First-principles data

We ran HSE06 on NiO$_8$P$_2$Th [P$\bar{3}$m1, No. 164] and found that its calculated energy gap is 6.0 eV.
When HfNa$_8$Sb$_4$ [Fd$\bar{3}$m, No. 227] is calculated with r2SCAN+rVV10, the calculated energy gap is 1.7 eV.
We ran r2SCAN+rVV10 on NaPrSe$_3$Sn [C2, No. 5] (remark: 4f levels left out) and found that its calculated energy gap is 1.8 eV.
We ran HSE06 on ordered Mg$_{0.25}$Zn$_{0.75}$S$_{0.5}$Se$_{0.5}$ [R3m, No. 160] and found that its calculated energy gap is 2.7 eV.
We ran r2SCAN on SSe$_2$Ta [P2$_1$/m, No. 11] and found that its calculated energy gap is 0.0 eV.
When MnSnO3 [R3c] is calculated with GW (G0W0@r2SCAN), the calculated energy gap is 2.0 eV.
When O$_7$Sb$_4$Se [P$\bar{1}$, No. 2] is calculated with r2SCAN+D3(BJ), the calculated energy gap is 0.3 eV.
When CeClSe [P2$_1$/c, No. 14] is calculated with HSE06, the calculated energy gap is 3.2 eV.